crystal, space group, theory, remark, top zone-centre optical mode [1/cm]
SrMoF6, P312, r2SCAN+U, without LO-TO splitting, 612